DFT results

We ran DFT-r2SCAN on La4SbP2Te (P2/m) and found that its ρ_calc is 5.785 g/cc, its average nearest-neighbor distance ⟨dNN⟩ is 3.086 Å, its lattice parameter a is 7.653 Å, its b lattice parameter is 4.419 Å, its c-axis lattice parameter is 7.787 Å and its β (conventional cell) is 109.1 °.